DFT results

Compound; Symmetry; System; Theory; Remark; Result; experiment
Nb₂MoO₇; C2/c, monoclinic; -; HSE06+D3; -; calculated energy band gap 0.8 eV; -
amorphous As39Ge24Se37; -; -; r2SCAN+rVV10; a learned potential made the glass; "density ρ 4.607 g/cc; modulus of elasticity in tension 24.685 GPa; average CN 2.874; average distance between bonded atoms 2.444 angstrom; ΔEf -0.042 eV/atom"; -
orthorhombic thallium(I) nitrate; -; -; HSE06; -; calculated energy band gap 4.5 eV; -
BaCeMnN4; P21/m; -; HSE06; -; calculated energy band gap 0.7 eV; -
ZnInGa₆; P4/mmm, tetragonal; -; r²SCAN; -; V/N 19 Å3/atom; -
V₆CrRu₅; Immm, orthorhombic; -; r²SCAN; -; "second-order elastic constant C11 375 GPa; second-order elastic constant C12 147 GPa; second-order elastic constant C13 156 GPa; second-order elastic constant C22 393 GPa; second-order elastic constant C23 141 GPa; second-order elastic constant C33 374 GPa"; -
ZrFeRhIn; F4̄3m, cubic; -; r²SCAN; -; "cohesive energy per atom 4.97 eV/atom; density ρ 9.07 g/cc"; -
Zr4As3PTe2Se2; P1; -; PBEsol; -; "polycrystalline shear modulus in the Voigt-Reuss-Hill approximation 68.95 GPa; VRH Young's modulus 168.6 GPa; highest Γ-point phonon frequency of the simulation cell 298.8 1/cm; mixing enthalpy with respect to Imm2 Zr₂As₂TeSe and Imm2 Zr₂P₂TeSe 1.903 meV atom⁻¹; νH 0.223; polycrystalline longitudinal sound velocity 5.293 km/s"; -
scheelite strontium tungstate; -; electron transport; r2SCAN with spin–orbit coupling; -; "maximum S²σ/τ at room temperature 9.6 ×10¹⁰ W/(m K² s); maximum S²σ/τ at 600 K 18 ×10¹⁰ W/(m K² s); maximum S²σ/τ at 900 K 19 ×10¹⁰ W/(m K² s)"; -
Ti₂Ni₂AlSb; I4̄2d, tetragonal; p-type carriers; HSE06 with spin–orbit coupling; -; "thermoelectric power at 900 K and a carrier density of 1e+18 cm⁻³ -263 uV/K; thermoelectric power at 900 K and a carrier density of 1e+19 cm⁻³ 134 uV/K; thermoelectric power at 900 K and a carrier density of 1e+20 cm⁻³ 428 uV/K; thermoelectric power at 900 K and a carrier density of 1e+21 cm⁻³ 242 uV/K"; -
amorphous 58SnO₂–30MgO–12ZnO (mol%); -; -; r2SCAN+rVV10; a learned potential made the glass; "density ρ 5.681 g/cc; modulus of elasticity in tension 123 GPa; average cation coordination 5.39; average distance between bonded atoms 2.048 angstrom; ΔEf -2.02 eV/atom"; -
Cs₃UNp₂S₆; C2/m, monoclinic; -; r2SCAN+rVV10; -; "per-atom electron population of the occupied Np(5f) states 4.1; neptunium 5f band centre (filled states only, Fermi level at zero) -1.24 eV; per-atom electron population of the occupied S(3p) states 4.8; sulfur 3p band centre (filled states only, Fermi level at zero) -3.76 eV"; -
8H-SiC; P63mc; (10-10) surface, ending in half a plane of Si2C2 over Si3C3; r²SCAN; -; WF 4.8 eV; SiC (phase not stated): work function 4.4 eV
Cu₄PtO₅; Cccm, orthorhombic; -; r2SCAN+U+rVV10; -; bulk modulus B 173 GPa; -
Ga₂Te₅ (digallium pentatelluride); Cmc2₁, orthorhombic; -; r2SCAN with spin–orbit coupling; The undoped crystal's own electrons and holes change the coefficient by 10 μV/K or more up to 10¹⁹ per cm³ at 900 K, and the second set's often at heavier doping and lower temperature too. Those values hang on the gap, and on giving electrons and holes the same relaxation time. r2SCAN usually makes a gap too narrow; "undoped electrical conductivity over relaxation time along the a axis at 600 K 0.0055 ×10¹⁸ per Ω m s; undoped electrical conductivity over relaxation time along the a axis at 900 K 0.16 ×10¹⁸ per Ω m s; undoped conductivity σ along lattice vector b divided by scattering time τ at 600 K 0.00072 ×10¹⁸ per Ω m s; undoped conductivity σ along lattice vector b divided by scattering time τ at 900 K 0.020 ×10¹⁸ per Ω m s; ratio of c-axis electrical conductivity to relaxation time at 600 K without doping 0.0015 ×10¹⁸ per Ω m s; ratio of c-axis electrical conductivity to relaxation time at 900 K without doping 0.044 ×10¹⁸ per Ω m s"; -
BaHo2PdO5; P4/mbm; -; r²SCAN; -; "Ba root mean square displacement (1D RMSD) at 0 K 0.036 angstrom; Ho root mean square displacement (1D RMSD) at 0 K 0.030 angstrom; Pd root mean square displacement (1D RMSD) at 0 K 0.031 angstrom; O root mean square displacement (1D RMSD) at 0 K 0.059 angstrom"; -